Formula	Space group	Theory	Remark	Result
Cu2HgO4	I41/amd, #141	r2SCAN	-	highest mode slope 2.5 cm-1/GPa; highest mode Gruneisen parameter 0.23; least Gruneisen parameter of modes from 50 cm-1 -0.5; bulk modulus 60 GPa
La2GaSi2	C2/m, #12	r2SCAN	-	electrons per atom (filled shells, La 5d) 2.2; band centre from the Fermi level (filled shells, La 5d) -2.12 eV; electrons per atom (filled shells, La 4f) 0.1; band centre from the Fermi level (filled shells, La 4f) -1.58 eV; electrons per atom (filled shells, Ga 4s) 1.0; band centre from the Fermi level (filled shells, Ga 4s) -7.32 eV
CaAg(001) [Cmcm] deposited on BaHfN2(001) [P4/nmm]	-	r²SCAN+rVV10	this method failed a lab check: work of separation	work of separation 0.71 J/m²
Ca3GaN3	P63/m, #176	r2SCAN	-	vibrational free energy (50 K) 57 meV/atom; vibrational free energy (100 K) 56 meV/atom; vibrational free energy (200 K) 46 meV/atom; vibrational free energy (298 K) 28 meV/atom; vibrational free energy (600 K) -64 meV/atom; vibrational free energy (1000 K) -243 meV/atom